First-principles data

DFT-HSE06 gives a two-dimensional (2D) nanosheet of CrOCl a CBM depth below vacuum of 4.26 eV.

DFT-r2SCAN gives intermetallic Zr3Bi in I-4, tetragonal an elastic modulus c11 of 159 GPa, an elastic modulus c12 of 90.5 GPa, an elastic modulus c13 of 61.7 GPa, an elastic modulus c33 of 166 GPa, an elastic modulus c44 of 43.1 GPa and an elastic modulus c66 of 46.5 GPa.

DFT-r2SCAN predicts that intermetallic YRh4ZnIn2(101) in P4/mmm, tetragonal (outermost layer Rh, subsurface YZn) has an electron work function of 3.53 eV.

r2SCAN+rVV10 predicts that thallium lanthanum cerium selenide (Tl4La3CeSe8) in R-3m, rhombohedral has a computed electronic band gap E_g with SOC included of 0.92 eV.

DFT-r2SCAN predicts that the (10-12) facet of titanium vanadium carbide (Ti2VC3) in P-3m1, trigonal has a specific surface energy of 1.54 J/m².

PET-OMat-S (machine-learned potential) predicts that intermetallic MgRh5 in R32, rhombohedral (biaxially strained by +2.4% in the (0001) plane) has a lowest Γ-point phonon frequency excluding acoustic modes (imaginary reported as negative) of 73.09 1/cm.

r2SCAN+rVV10 gives SrAcGaS4 in P21/m an effective electron mass at 7° to the c direction of 0.51 m_0, a conduction-band effective mass along b of 0.64 m_0 and an electron mass in a direction 7° away from the perpendicular to the b–c plane of 0.73 m_0.

DFT-r2SCAN predicts that intermetallic Zr3Ir in I-42m, tetragonal has a computed electronic band gap E_g with SOC included of 0.00 eV. In experiments on it, the band gap is 0 eV (a metal, no gap).

DFT-r2SCAN gives the 151Eu Mössbauer parameters of europium palladium silicide (Eu2PdSi3) in P6/mmm, hexagonal an average isomer shift relative to EuF3 of -7.9 mm/s.

r2SCAN+SOC gives the (010) surface of TaW2Mo in Immm (6.7 Å film) a mean density of states in a window of roughly ±0.2 eV centred on E_F of 0.893 states/eV per atom.

PET-OMat-S (machine-learned potential) predicts that LiHfIrGe in F-43m has a lowest Γ-point phonon frequency excluding acoustic modes (imaginary reported as negative) of 153.5 1/cm.

r2SCAN+U gives calcium nickel oxide (CaNi7O12) in Im-3, cubic a ħω_p (intraband, unscreened) of 2.79 eV, a solar absorptance of an opaque sample of 61 %, a light transmittance τ_v of a 10 nm layer of 55 % and an average interband dielectric loss factor ε″ over the 800–2500 nm band of 13.